[r2SCAN+rVV10] SnN2I2 [C2/m], 119Sn Mössbauer spectrum: Sn IS vs. CaSnO3 or SnO2 = 4.06 mm/s, tin quadrupole splitting Δ = -0.04 mm/s, zz component of the Sn electric-field-gradient tensor in its principal axis system = 0.51 ×10²¹ V/m², asymmetry parameter η of the Sn EFG tensor = 0.11
[r2SCAN+rVV10] C11H18N2Sn [P-1], 119Sn Mössbauer spectrum: Sn IS vs. CaSnO3 or SnO2 = 1.02 mm/s, tin quadrupole splitting Δ = -1.86 mm/s, zz component of the Sn electric-field-gradient tensor in its principal axis system = 20.8 ×10²¹ V/m², asymmetry parameter η of the Sn EFG tensor = 0.71
[r2SCAN+rVV10] orthorhombic ordered Sn0.25Ge0.75Se [Pmn2_1], 119Sn nuclear gamma resonance (NGR) spectrum: Sn IS vs. CaSnO3 or SnO2 = 3.33 mm/s, tin quadrupole splitting Δ = 1.27 mm/s, zz component of the Sn electric-field-gradient tensor in its principal axis system = -14.8 ×10²¹ V/m², asymmetry parameter η of the Sn EFG tensor = 0.46
[r2SCAN+rVV10] LaInSn2Cl8 [P-1], 119Sn Mössbauer spectrum: Sn IS vs. CaSnO3 or SnO2 = 3.93 mm/s, tin quadrupole splitting Δ = 1.19 mm/s, zz component of the Sn electric-field-gradient tensor in its principal axis system = -14.2 ×10²¹ V/m², asymmetry parameter η of the Sn EFG tensor = 0.16
[DFT-r2SCAN] monoclinic Sr2InSn [P2_1/m], 119Sn nuclear gamma resonance (NGR) spectrum: Sn IS vs. CaSnO3 or SnO2 = 1.93 mm/s, tin quadrupole splitting Δ = -0.36 mm/s, zz component of the Sn electric-field-gradient tensor in its principal axis system = 4.24 ×10²¹ V/m², asymmetry parameter η of the Sn EFG tensor = 0.39
[DFT-r2SCAN] tetragonal Pd9InSn2 [P4/mmm], 119Sn nuclear gamma resonance (NGR) spectrum: Sn IS vs. CaSnO3 or SnO2 = 1.68 mm/s, tin quadrupole splitting Δ = 0.02 mm/s, zz component of the Sn electric-field-gradient tensor in its principal axis system = -0.28 ×10²¹ V/m², asymmetry parameter η of the Sn EFG tensor = 0.00
[DFT-r2SCAN] orthorhombic Y6Ag5Sn [Immm], 119Sn nuclear gamma resonance (NGR) spectrum: Sn IS vs. CaSnO3 or SnO2 = 1.85 mm/s, tin quadrupole splitting Δ = -0.17 mm/s, zz component of the Sn electric-field-gradient tensor in its principal axis system = 2.09 ×10²¹ V/m², asymmetry parameter η of the Sn EFG tensor = 0.02
[r2SCAN+rVV10] monoclinic BaZnSn2Se6 [C2/c], 119Sn nuclear gamma resonance (NGR) spectrum: Sn IS vs. CaSnO3 or SnO2 = 1.70 mm/s, tin quadrupole splitting Δ = -1.32 mm/s, zz component of the Sn electric-field-gradient tensor in its principal axis system = 14.7 ×10²¹ V/m², asymmetry parameter η of the Sn EFG tensor = 0.74
[DFT-r2SCAN] CoGaSn [C2/m], 119Sn Mössbauer spectrum: Sn IS vs. CaSnO3 or SnO2 = 1.99 mm/s, tin quadrupole splitting Δ = 1.29 mm/s, zz component of the Sn electric-field-gradient tensor in its principal axis system = -14.9 ×10²¹ V/m², asymmetry parameter η of the Sn EFG tensor = 0.52
[DFT-r2SCAN] AgSnIrS3 [Cmcm], 119Sn Mössbauer spectrum: Sn IS vs. CaSnO3 or SnO2 = 2.20 mm/s, tin quadrupole splitting Δ = 1.71 mm/s, zz component of the Sn electric-field-gradient tensor in its principal axis system = -20.5 ×10²¹ V/m², asymmetry parameter η of the Sn EFG tensor = 0.17
[DFT-r2SCAN] orthorhombic Pb2AlSnS5 [Cmc2_1], 119Sn nuclear gamma resonance (NGR) spectrum: Sn IS vs. CaSnO3 or SnO2 = 2.63 mm/s, tin quadrupole splitting Δ = 0.14 mm/s, zz component of the Sn electric-field-gradient tensor in its principal axis system = -1.48 ×10²¹ V/m², asymmetry parameter η of the Sn EFG tensor = 0.83